TiWMoCo (Imm2, no. 44) | PET-OMat-S (machine-learned potential) | lowest optical phonon at the zone centre (negative if imaginary) 121.7 cm⁻¹
InGaSe2 (P3m1), +3% shear strain between [11-20] and [0001] | PET-OMat-S+D3(BJ) (machine-learned potential) | lowest optical phonon at the zone centre (negative if imaginary) 17.12 cm⁻¹
Cd5STe4 (R3m), +0.8% uniaxial strain along [1-100] | PBEsol | lowest optical phonon at the zone centre (negative if imaginary) 20.79 cm⁻¹
CdSiBi2 (I-42d, no. 122) | r²SCAN | lowest optical phonon at the zone centre (negative if imaginary) 17.35 cm⁻¹
ZrSnSSe3 (P3m1, no. 156), under 1.5 GPa pressure | rVV10 | lowest optical phonon at the zone centre (negative if imaginary) 28.01 cm⁻¹
Cd3SnTe4 (I-42m), on the lattice of Zn3SnTe4 | PET-OMAD-S (machine-learned potential) | lowest optical phonon at the zone centre (negative if imaginary) -42.46 cm⁻¹
Be2Sn2P3As (C2), +1.2% biaxial strain in the (001) plane | PBEsol | lowest optical phonon at the zone centre (negative if imaginary) 91.68 cm⁻¹
K2TlVSe4 (I-42m, no. 121), +1% strain applied along the [001] axis | r²SCAN | lowest optical phonon at the zone centre (negative if imaginary) 42.09 cm⁻¹
Ga2S2Te (I41md, no. 109) | r²SCAN | lowest optical phonon at the zone centre (negative if imaginary) 52.93 cm⁻¹ | mean lattice thermal conductivity at 300 K 4.550 W/(m K) | lattice thermal conductivity across the c axis at 300 K 4.513 W/(m K) | mean lattice thermal conductivity at 300 K with a single isotope of each element 4.630 W/(m K)
Ni3In (Pm-3m), +2% uniaxial strain along [110] | MACE-MPA-0 (machine-learned potential) | lowest optical phonon at the zone centre (negative if imaginary) 108.8 cm⁻¹
LuInSe2 (R3m, no. 160) | PBEsol | lowest optical phonon at the zone centre (negative if imaginary) 47.85 cm⁻¹
V5Pd (Cmmm, no. 65), under 3 GPa pressure | PBEsol | lowest optical phonon at the zone centre (negative if imaginary) 144.0 cm⁻¹